Simulation summary

Calculations on monoclinic potassium tetrafluoromanganate(III) (P2₁/c) with r2SCAN+U shifted to the HSE06 gap yield a refractive index for 589 nm light polarised parallel to the b-axis of 1.55, an index of refraction at 589 nm for light polarized 36° from the c-axis of 1.55 and an index of refraction at 36° to the a-axis for a wavelength of 589 nm of 1.58.
With r2SCAN+rVV10, we obtain for orthorhombic KInSiS₄ (Cmcm) a principal component of the electric field gradient at the potassium site of 2.83 ×10²¹ V/m², a ηQ(K) of 0.64, an absolute value of the nuclear quadrupole coupling constant of potassium of 4.12 MHz, a highest-frequency K NQR line of 2.20 MHz, a principal component of the electric field gradient at the indium site of 6.30 ×10²¹ V/m² and a ηQ(In) of 0.12.
Calculations on rhombohedral CdGaAsSe (R3m) with HSE12 yield a volume of 25.4 Å³/atom.
Calculations on MnNiPtAl (I-4m2) with r²SCAN yield a CIE L* of 75, a CIELAB a* (+ red, − green) of 3, a b* coordinate in CIELAB colour space of 3 and a C*ab of 4.
With r²SCAN, we obtain for orthorhombic La-Mg-In compound La₂MgIn₃ (Fmmm) an unscreened intraband plasma energy of 2.62 eV, a smallest principal value of unscreened ħω_p of 2.35 eV, an energy of the lowest plasmon mode of 11.55 eV, a −ε1/ε2 at 633 nm of 0.21, a solar-weighted absorptance of an optically thick sample of 45 % and a VLT (10 nm film) of 26 %.
With r²SCAN, we obtain for SrAgIn2Sn (I4mm) (remark: metallic, and in good metals electrons carry most of the heat) an electronic thermal conductivity from the Wiedemann–Franz law at 300 K of 46 W m⁻¹ K⁻¹, a Pugh's ductility index (B/G) of 2.12, a longitudinal sound velocity of 3.48 km s⁻¹, a transverse acoustic velocity of 1.87 km s⁻¹, a Debye velocity of 2.09 km s⁻¹, a Debye temperature (ΘD) of 207 K and a minimum lattice contribution to the thermal conductivity of 0.45 W m⁻¹ K⁻¹.
Calculations on rhombohedral Ag₃TeS (R-3) with r²SCAN yield a formation energy per atom of -0.01 eV atom⁻¹.
Calculations on rhombohedral Eu₂SeAt₂ (R-3m) with r2SCAN+rVV10 yield a net magnetic moment μ of 2.80 μB per atom.